Calculated properties

Task: estimate the vdW-DF-cx result for HfTaS3Se (P3m1).
Answer: unit-cell volume 124.5 Å³, number of atoms in the cell 6 and volume per atom 20.75 Å³

Q: What does r2SCAN meta-GGA give for HfN (hafnium nitride) (P63/mmc)?
A: The unit-cell volume (Z = 2) is 46.03 Å³.

Q: What does PET-OMat-S (machine-learned potential) give for In4PAs3 (I-42m)?
A: The unit-cell volume is 922.4 Å³, the number of formula units Z is 4 and the volume per atom is 28.82 Å³.

Task: estimate the r2SCAN meta-GGA result for TaV2Nb2Si10 (tantalum vanadium niobium silicide) (I4/mmm).
Answer: unit-cell volume (30 atoms) 414.1 Å³

Task: estimate the r2SCAN meta-GGA result for Sn4Se7S (P1).
Answer: unit-cell volume (12 atoms) 383.8 Å³

Q: What does DFT (PBEsol) give for AuAg2 intermetallic (Immm)?
A: The unit-cell volume is 100.2 Å³ and the number of formula units Z is 2.

Q: What does r²SCAN+U give for TiCrSbO6 (P42nm)?
A: The unit-cell volume (18 atoms) is 192.8 Å³.

Task: estimate the r2SCAN meta-GGA result for Ag4OF (P2/m).
Answer: unit-cell volume 87.30 Å³ and number of atoms in the cell 6

Q: What does DFT (PBEsol) give for MgIn2 intermetallic (C2/m)?
A: The unit-cell volume is 141.6 Å³ and the number of atoms in the cell is 6.

Q: What does DFT (PBEsol) give for Hf3W5N8 (hafnium tungsten nitride) (Pmm2)?
A: The unit-cell volume is 166.7 Å³ and the number of formula units Z is 1.

Task: estimate the r2SCAN meta-GGA result for WCrCoCaSe6 (P-31c).
Answer: unit-cell volume (20 atoms) 474.2 Å³ and volume per atom 23.71 Å³

Task: estimate the r2SCAN meta-GGA result for VRu (Imma).
Answer: unit-cell volume (Z = 4) 106.8 Å³

Task: estimate the r2SCAN meta-GGA result for Li2SrTa2O7 (I4/mmm).
Answer: unit-cell volume 283.2 Å³ and number of formula units Z 2

Q: What does HSE06 hybrid DFT give for V3Al (Pm-3n)?
A: The unit-cell volume is 108.2 Å³ and the number of atoms in the cell is 8.

Task: estimate the DFT (PBEsol) result for CsRbH2 (cesium rubidium hydride) (P4/mmm).
Answer: unit-cell volume 114.3 Å³ and number of formula units Z 1

Task: estimate the EAM (force field) result for Mo3Ni2AgAl15 (Cm) (remark: doubtful: it relaxed to a cell whose proportions differ from the given one's by over 8%).
Answer: unit-cell volume (42 atoms) 683.7 Å³

Q: What does r²SCAN+D4 give for BaMn2As2 (barium manganese arsenide) (I4/mmm)?
A: The unit-cell volume is 230.6 Å³ and the number of formula units Z is 2.

Task: estimate the r2SCAN meta-GGA result for Mg8AuAl2 intermetallic (Immm).
Answer: unit-cell volume 451.7 Å³ and number of atoms in the cell 22

Q: What does r²SCAN+rVV10 give for In2BaTe2S2 (Cccm)?
A: The unit-cell volume is 933.2 Å³, the number of atoms in the cell is 28 and the volume per atom is 33.33 Å³.

Task: estimate the r²SCAN+rVV10 result for CsSnSe3 (cesium tin selenide) (P-1).
Answer: unit-cell volume (Z = 2) 337.8 Å³ and volume per atom 33.78 Å³

Q: What does DFT (PBEsol) give for orthorhombic MnLiO2?
A: The unit-cell volume (Z = 2) is 71.77 Å³.

Task: estimate the vdW-DF3-opt2 result for IrTlOCl4 (C2/m).
Answer: unit-cell volume (Z = 2) 305.1 Å³

Task: estimate the r2SCAN meta-GGA result for Ca3Zn9InGa2 intermetallic (Fmm2).
Answer: unit-cell volume (Z = 4) 1164 Å³ and volume per atom 19.40 Å³

Task: estimate the r2SCAN meta-GGA result for Fe6CoGe (iron cobalt germanide) (P4/mmm).
Answer: unit-cell volume 94.96 Å³ and number of atoms in the cell 8

Q: What does DFT (PBE) give for PtPdCd2 intermetallic (C2/m)?
A: The unit-cell volume is 142.6 Å³, the number of atoms in the cell is 8 and the volume per atom is 17.82 Å³.

Task: estimate the r2SCAN meta-GGA result for PbBiVO5 (P-1).
Answer: unit-cell volume (Z = 2) 258.6 Å³

Task: estimate the r²SCAN+rVV10 result for Rb2TlNpS4 (rubidium thallium neptunium sulfide) (P2/m).
Answer: unit-cell volume (Z = 1) 232.8 Å³

Task: estimate the Stillinger-Weber (force field) result for ZnTe (F-43m).
Answer: unit-cell volume 227.1 Å³, number of atoms in the cell 8 and volume per atom 28.39 Å³

Task: estimate the MACE-MPA-0 (machine-learned potential) result for oP10-CrB4.
Answer: unit-cell volume (Z = 2) 74.70 Å³ and volume per atom 7.470 Å³

Task: estimate the r2SCAN meta-GGA result for AgZn2BO4 (I-42m).
Answer: unit-cell volume 166.4 Å³, number of formula units Z 2 and volume per atom 10.40 Å³

Q: What does vdW-DF2 give for Mg2Cd3SSe4 (Imm2)?
A: The unit-cell volume (20 atoms) is 590.6 Å³.

Q: What does GFN1-xTB (tight binding) give for MoSe3 (Cmcm)?
A: The unit-cell volume (Z = 4) is 373.9 Å³ and the volume per atom is 23.37 Å³.